Ti2RhC in R-3m, rhombohedral, (11-20)-oriented surface, 4.4 Å film by HSE12 => E_vac − EF 3.53 eV
TmCuSn in P63/mmc, hexagonal by r2SCAN => stiffness coefficient c11 179 GPa, stiffness coefficient c12 76.2 GPa, stiffness coefficient c13 52.9 GPa, stiffness coefficient c33 92.4 GPa, stiffness coefficient c44 58.2 GPa
CdGaSbSe in R3m, rhombohedral, at 300 K by r²SCAN+rVV10 => wavenumber below which vibrational modes carry 50% of the heat current 34 cm^-1, wavenumber below which vibrational modes carry 90% of the heat current 74 cm^-1
Na2PaTaN4 in P2/m, monoclinic by r2SCAN => distance to the convex hull 53 meV per atom, E_coh 5.68 eV/atom, crystal density 7.82 g/cc, formation energy E_f calculated with spin–orbit coupling (SOC) -1.234 eV/atom
CdZn3SeTe3 in Amm2, orthorhombic by PET-MAD-S 1.6 (machine-learned potential) (remark: without LO-TO splitting) => highest-frequency Γ mode without LO–TO splitting 179 cm^-1
Y3Tl in Pm-3m, +0.75% biaxial strain in the (111) plane by PBEsol => calculated band gap 0.00 eV
Y8Sn3BiTe4 in R-3m, rhombohedral by r²SCAN+rVV10 => yttrium 4d occupation number per atom 2.0, centroid of the occupied Y 4d PDOS (EF = 0) -2.72 eV, tin 5s occupation number per atom 1.4, centroid of the occupied Sn 5s PDOS (EF = 0) -7.35 eV, tin 5p occupation number per atom 3.3, centroid of the occupied Sn 5p PDOS (EF = 0) -1.70 eV
Cr2AlC(0001) (P63/mmc)/InSe(0001) (P63/mmc) interface by r²SCAN+rVV10 => shortest interfacial contact distance 2.31 Å, interface dipole barrier -0.454 eV